DFT results

TlCu2TaS4 (space group Ama2); r²SCAN with spin–orbit coupling; thermoelectric power of the undoped crystal parallel to the a axis at 900 K: 711 μV K⁻¹; intrinsic b-axis thermopower at 900 K: -951 μV K⁻¹; intrinsic S_cc(900 K): -354 μV K⁻¹
Ag2In2Te3S (space group C2); HSE06 with spin–orbit coupling; thermoelectric power of the undoped crystal at 600 K: -548 μV K⁻¹; thermoelectric power of the undoped crystal at 900 K: -376 μV K⁻¹
Rb6AlSb3 (space group P21/m); r²SCAN with spin–orbit coupling (remark: The undoped crystal's own electrons and holes change the coefficient by 10 μV/K or more up to 10¹⁸ per cm³ at 600 K and up to 10¹⁹ at 900 K, and the second set's often at heavier doping and lower temperature too. Those values, of which some even have their sign reversed, hang on the gap, and on giving electrons and holes the same relaxation time. r2SCAN usually makes a gap too narrow. HSE06 gives these bands a gap of 0.89 eV); undoped Seebeck coefficient along the best-conducting direction at 600 K: -600 μV K⁻¹; undoped Seebeck coefficient along the best-conducting direction at 900 K: -454 μV K⁻¹; intrinsic Seebeck coefficient along the second most conductive axis at 600 K: -528 μV K⁻¹; intrinsic Seebeck coefficient along the second most conductive axis at 900 K: -395 μV K⁻¹; thermopower S at 600 K (undoped, direction of third-highest electrical conductivity): -393 μV K⁻¹; thermopower S at 900 K (undoped, direction of third-highest electrical conductivity): -280 μV K⁻¹
CuHg2BS4 (space group I-4); r²SCAN with spin–orbit coupling (remark: The undoped crystal's own electrons and holes change the coefficient by 10 μV/K or more up to 10¹⁹ per cm³ at 600 K and up to 10²⁰ at 900 K, and the second set's often at heavier doping and lower temperature too. Those values, of which some even have their sign reversed, hang on the gap, and on giving electrons and holes the same relaxation time. r2SCAN usually makes a gap too narrow. HSE06 gives these bands a gap of 1.27 eV); thermoelectric power of the undoped crystal at 300 K: -577 μV K⁻¹; thermoelectric power of the undoped crystal at 600 K: -275 μV K⁻¹; thermoelectric power of the undoped crystal at 900 K: -195 μV K⁻¹
In6Se7 (space group P21/m); r²SCAN with spin–orbit coupling (remark: The undoped crystal's own electrons and holes change the coefficient by 10 μV/K or more up to 10¹⁹ per cm³ at 300 K, up to 10¹⁹ at 600 K and up to 10²⁰ at 900 K, and the second set's often at heavier doping and lower temperature too. Those values, of which some even have their sign reversed, hang on the gap, and on giving electrons and holes the same relaxation time. r2SCAN usually makes a gap too narrow. HSE06 gives these bands a gap of 0.30 eV); thermoelectric power of the undoped crystal at 300 K: -19 μV K⁻¹; thermoelectric power of the undoped crystal at 600 K: -41 μV K⁻¹; thermoelectric power of the undoped crystal at 900 K: -67 μV K⁻¹
Ag2CdSiTe2Se2 (space group Fmm2); r²SCAN with spin–orbit coupling (remark: The undoped crystal's own electrons and holes change the coefficient by 10 μV/K or more up to 10¹⁸ per cm³ at 600 K and up to 10¹⁹ at 900 K, and the second set's often at heavier doping and lower temperature too. Those values, of which some even have their sign reversed, hang on the gap, and on giving electrons and holes the same relaxation time. r2SCAN usually makes a gap too narrow. HSE06 gives these bands a gap of 0.91 eV); intrinsic S_cc(300 K): -736 μV K⁻¹; intrinsic S_cc(600 K): -391 μV K⁻¹; intrinsic S_cc(900 K): -284 μV K⁻¹
stannite Cu2CdGeSe4 (space group I-42m); r²SCAN with spin–orbit coupling (remark: The undoped crystal's own electrons and holes change the coefficient by 10 μV/K or more up to 10¹⁹ per cm³ at 300 K, up to 10¹⁹ at 600 K and up to 10²⁰ at 900 K, and the second set's often at heavier doping and lower temperature too. Those values, of which some even have their sign reversed, hang on the gap, and on giving electrons and holes the same relaxation time. r2SCAN usually makes a gap too narrow. HSE06 gives these bands a gap of 0.82 eV); thermoelectric power of the undoped crystal at 300 K: -154 μV K⁻¹; thermoelectric power of the undoped crystal at 600 K: -93 μV K⁻¹; thermoelectric power of the undoped crystal at 900 K: -75 μV K⁻¹
Sr5Bi2O2 (space group P4/mmm); r²SCAN with spin–orbit coupling (remark: The undoped crystal's own electrons and holes change the coefficient by 10 μV/K or more up to 10¹⁸ per cm³ at 600 K and up to 10¹⁹ at 900 K, and the second set's often at heavier doping and lower temperature too. Those values hang on the gap, and on giving electrons and holes the same relaxation time. r2SCAN usually makes a gap too narrow. HSE06 gives these bands a gap of 0.63 eV); thermoelectric power of the undoped crystal parallel to the a axis at 300 K: 604 μV K⁻¹; thermoelectric power of the undoped crystal parallel to the a axis at 600 K: 336 μV K⁻¹; thermoelectric power of the undoped crystal parallel to the a axis at 900 K: 238 μV K⁻¹; intrinsic S_cc(300 K): -768 μV K⁻¹; intrinsic S_cc(600 K): -424 μV K⁻¹; intrinsic S_cc(900 K): -294 μV K⁻¹
Zn3Al2Te6 (space group R3); r²SCAN with spin–orbit coupling; thermoelectric power of the undoped crystal at 900 K: -217 μV K⁻¹
AgCuIn2S4 (space group I-4); HSE06 with spin–orbit coupling; thermoelectric power of the undoped crystal at 900 K: -484 μV K⁻¹
Ag5BiF8 (space group I-4m2); r²SCAN with spin–orbit coupling (remark: The holes are so heavy that they may hop rather than move in bands, which the calculation assumes); thermoelectric power of the undoped crystal parallel to the a axis at 900 K: -874 μV K⁻¹; intrinsic S_cc(900 K): -609 μV K⁻¹
BaSr2Sb2 (space group P-3m1); HSE06 with spin–orbit coupling; thermoelectric power of the undoped crystal parallel to the a axis at 900 K: -488 μV K⁻¹; intrinsic S_cc(900 K): -159 μV K⁻¹
MoAlB MAB phase (space group Cmcm); HSE06 with spin–orbit coupling; thermoelectric power of the undoped crystal at 300 K: -11 μV K⁻¹; thermoelectric power of the undoped crystal at 600 K: -18 μV K⁻¹; thermoelectric power of the undoped crystal at 900 K: -18 μV K⁻¹
RhBO3 (space group R-3c); r²SCAN with spin–orbit coupling (remark: The undoped crystal's own electrons and holes change the coefficient by 10 μV/K or more up to 10¹⁸ per cm³ at 900 K, and the second set's often at heavier doping and lower temperature too. Those values hang on the gap, and on giving electrons and holes the same relaxation time. r2SCAN usually makes a gap too narrow. HSE06 gives these bands a gap of 3.13 eV); thermoelectric power of the undoped crystal at 900 K: -418 μV K⁻¹
LaMgSn2 (space group I-42m); HSE06 with spin–orbit coupling; thermoelectric power of the undoped crystal parallel to the a axis at 300 K: -1 μV K⁻¹; thermoelectric power of the undoped crystal parallel to the a axis at 600 K: 6 μV K⁻¹; thermoelectric power of the undoped crystal parallel to the a axis at 900 K: 16 μV K⁻¹; intrinsic S_cc(300 K): -3 μV K⁻¹; intrinsic S_cc(600 K): -5 μV K⁻¹; intrinsic S_cc(900 K): -2 μV K⁻¹
Pd2Sb (space group Cmc21); HSE06 with spin–orbit coupling; intrinsic S_cc(300 K): -11 μV K⁻¹; intrinsic S_cc(600 K): -13 μV K⁻¹; intrinsic S_cc(900 K): -8 μV K⁻¹
BeAs2 (space group C2/c); r²SCAN with spin–orbit coupling (remark: The undoped crystal's own electrons and holes change the coefficient by 10 μV/K or more up to 10¹⁸ per cm³ at 600 K and up to 10¹⁹ at 900 K, and the second set's often at heavier doping and lower temperature too. Those values hang on the gap, and on giving electrons and holes the same relaxation time. r2SCAN usually makes a gap too narrow. HSE06 gives these bands a gap of 0.92 eV); thermoelectric power of the undoped crystal at 300 K: 116 μV K⁻¹; thermoelectric power of the undoped crystal at 600 K: 27 μV K⁻¹; thermoelectric power of the undoped crystal at 900 K: 20 μV K⁻¹
Cu3VTe3S (space group R3m); r²SCAN with spin–orbit coupling (remark: The undoped crystal's own electrons and holes change the coefficient by 10 μV/K or more up to 10¹⁸ per cm³ at 600 K and up to 10¹⁹ at 900 K, and the second set's often at heavier doping and lower temperature too. Those values hang on the gap, and on giving electrons and holes the same relaxation time. r2SCAN usually makes a gap too narrow. HSE06 gives these bands a gap of 0.99 eV); thermoelectric power of the undoped crystal at 300 K: 587 μV K⁻¹; thermoelectric power of the undoped crystal at 600 K: 333 μV K⁻¹; thermoelectric power of the undoped crystal at 900 K: 250 μV K⁻¹
HgP2 (space group R3m); r²SCAN with spin–orbit coupling (remark: The undoped crystal's own electrons and holes change the coefficient by 10 μV/K or more up to 10¹⁸ per cm³ at 600 K and up to 10¹⁹ at 900 K, and the second set's often at heavier doping and lower temperature too. Those values, of which some even have their sign reversed, hang on the gap, and on giving electrons and holes the same relaxation time. r2SCAN usually makes a gap too narrow. HSE06 gives these bands a gap of 0.66 eV); thermoelectric power of the undoped crystal at 600 K: -237 μV K⁻¹; thermoelectric power of the undoped crystal at 900 K: -128 μV K⁻¹
Ag3SiP7 (space group P21/m); r²SCAN with spin–orbit coupling (remark: The undoped crystal's own electrons and holes change the coefficient by 10 μV/K or more up to 10¹⁸ per cm³ at 600 K and up to 10¹⁹ at 900 K, and the second set's often at heavier doping and lower temperature too. Those values hang on the gap, and on giving electrons and holes the same relaxation time. r2SCAN usually makes a gap too narrow. HSE06 gives these bands a gap of 0.96 eV); thermoelectric power of the undoped crystal at 300 K: -220 μV K⁻¹; thermoelectric power of the undoped crystal at 600 K: -110 μV K⁻¹; thermoelectric power of the undoped crystal at 900 K: -65 μV K⁻¹
BeGeAsP (space group Cc); HSE06 with spin–orbit coupling; thermoelectric power of the undoped crystal at 900 K: 62 μV K⁻¹
Ba4P2O (space group Cmce); r²SCAN with spin–orbit coupling (remark: The undoped crystal's own electrons and holes change the coefficient by 10 μV/K or more up to 10¹⁸ per cm³ at 900 K, and the second set's often at heavier doping and lower temperature too. Those values hang on the gap, and on giving electrons and holes the same relaxation time. r2SCAN usually makes a gap too narrow. HSE06 gives these bands a gap of 1.58 eV); thermoelectric power of the undoped crystal at 900 K: -426 μV K⁻¹
Cu2HgSiSe2S2 (space group C2); r²SCAN with spin–orbit coupling (remark: The undoped crystal's own electrons and holes change the coefficient by 10 μV/K or more up to 10¹⁸ per cm³ at 600 K and up to 10¹⁹ at 900 K, and the second set's often at heavier doping and lower temperature too. Those values, of which some even have their sign reversed, hang on the gap, and on giving electrons and holes the same relaxation time. r2SCAN usually makes a gap too narrow. HSE06 gives these bands a gap of 1.19 eV); undoped Seebeck coefficient along the best-conducting direction at 300 K: -330 μV K⁻¹; undoped Seebeck coefficient along the best-conducting direction at 600 K: -212 μV K⁻¹; undoped Seebeck coefficient along the best-conducting direction at 900 K: -184 μV K⁻¹; intrinsic Seebeck coefficient along the second most conductive axis at 300 K: -537 μV K⁻¹; intrinsic Seebeck coefficient along the second most conductive axis at 600 K: -252 μV K⁻¹; intrinsic Seebeck coefficient along the second most conductive axis at 900 K: -176 μV K⁻¹
Ca3As2P (space group P-62m); HSE06 with spin–orbit coupling; thermoelectric power of the undoped crystal parallel to the a axis at 300 K: 496 μV K⁻¹; thermoelectric power of the undoped crystal parallel to the a axis at 600 K: 352 μV K⁻¹; thermoelectric power of the undoped crystal parallel to the a axis at 900 K: 316 μV K⁻¹; intrinsic S_cc(300 K): -620 μV K⁻¹; intrinsic S_cc(600 K): -409 μV K⁻¹; intrinsic S_cc(900 K): -333 μV K⁻¹
monoclinic Pt3Si; r²SCAN with spin–orbit coupling (remark: The undoped crystal's own electrons and holes change the coefficient by 10 μV/K or more up to 10²¹ per cm³ at 300 K, up to 10²¹ at 600 K and up to 10²¹ at 900 K, and the second set's often at heavier doping and lower temperature too. Those values hang on the overlap, and on giving electrons and holes the same relaxation time); thermopower S at 300 K (undoped, direction of third-highest electrical conductivity): 17 μV K⁻¹; thermopower S at 600 K (undoped, direction of third-highest electrical conductivity): 29 μV K⁻¹; thermopower S at 900 K (undoped, direction of third-highest electrical conductivity): 27 μV K⁻¹
Ag2SnTeS2 (space group Cmc21); r²SCAN with spin–orbit coupling (remark: The undoped crystal's own electrons and holes change the coefficient by 10 μV/K or more up to 10¹⁸ per cm³ at 600 K and up to 10¹⁹ at 900 K, and the second set's often at heavier doping and lower temperature too. Those values, of which some even have their sign reversed, hang on the gap, and on giving electrons and holes the same relaxation time. r2SCAN usually makes a gap too narrow. HSE06 gives these bands a gap of 1.06 eV); intrinsic S_cc(300 K): -629 μV K⁻¹; intrinsic S_cc(600 K): -298 μV K⁻¹; intrinsic S_cc(900 K): -187 μV K⁻¹
BaCuScTe3 (space group Cmcm); r²SCAN with spin–orbit coupling (remark: The undoped crystal's own electrons and holes change the coefficient by 10 μV/K or more up to 10¹⁹ per cm³ at 600 K and up to 10¹⁹ at 900 K, and the second set's often at heavier doping and lower temperature too. Those values hang on the gap, and on giving electrons and holes the same relaxation time. r2SCAN usually makes a gap too narrow. HSE06 gives these bands a gap of 0.60 eV); intrinsic S_cc(300 K): 294 μV K⁻¹; intrinsic S_cc(600 K): 190 μV K⁻¹; intrinsic S_cc(900 K): 175 μV K⁻¹
wurtz-stannite AgCd2GaSe4; HSE06 with spin–orbit coupling; thermoelectric power of the undoped crystal parallel to the a axis at 900 K: -685 μV K⁻¹; intrinsic b-axis thermopower at 900 K: -587 μV K⁻¹; intrinsic S_cc(900 K): -690 μV K⁻¹
Ag6SbAsS6 (space group R3); HSE06 with spin–orbit coupling; thermoelectric power of the undoped crystal at 900 K: -31 μV K⁻¹
NaSmTe2 (space group R-3m); r²SCAN with spin–orbit coupling (remark: The undoped crystal's own electrons and holes change the coefficient by 10 μV/K or more up to 10¹⁸ per cm³ at 900 K, and the second set's often at heavier doping and lower temperature too. Those values hang on the gap, and on giving electrons and holes the same relaxation time. r2SCAN usually makes a gap too narrow. In the DFT code and without spin-orbit coupling, HSE06 gives these bands a gap of 1.72 eV); thermoelectric power of the undoped crystal at 600 K: -145 μV K⁻¹; thermoelectric power of the undoped crystal at 900 K: -136 μV K⁻¹
AlSiP3 (space group Pnma); r²SCAN with spin–orbit coupling (remark: The undoped crystal's own electrons and holes change the coefficient by 10 μV/K or more up to 10¹⁸ per cm³ at 600 K and up to 10¹⁹ at 900 K, and the second set's often at heavier doping and lower temperature too. Those values hang on the gap, and on giving electrons and holes the same relaxation time. r2SCAN usually makes a gap too narrow. HSE06 gives these bands a gap of 0.87 eV); thermoelectric power of the undoped crystal parallel to the a axis at 300 K: -153 μV K⁻¹; thermoelectric power of the undoped crystal parallel to the a axis at 600 K: -95 μV K⁻¹; thermoelectric power of the undoped crystal parallel to the a axis at 900 K: -77 μV K⁻¹; intrinsic b-axis thermopower at 300 K: -854 μV K⁻¹; intrinsic b-axis thermopower at 600 K: -532 μV K⁻¹; intrinsic b-axis thermopower at 900 K: -414 μV K⁻¹
Cu2BeGeTe4 (space group I-4); r²SCAN with spin–orbit coupling (remark: The undoped crystal's own electrons and holes change the coefficient by 10 μV/K or more up to 10¹⁹ per cm³ at 300 K, up to 10²⁰ at 600 K and up to 10²⁰ at 900 K, and the second set's often at heavier doping and lower temperature too. Those values, of which some even have their sign reversed, hang on the gap, and on giving electrons and holes the same relaxation time. r2SCAN usually makes a gap too narrow. HSE06 gives these bands a gap of 0.52 eV); thermoelectric power of the undoped crystal at 300 K: -38 μV K⁻¹; thermoelectric power of the undoped crystal at 600 K: -28 μV K⁻¹; thermoelectric power of the undoped crystal at 900 K: -11 μV K⁻¹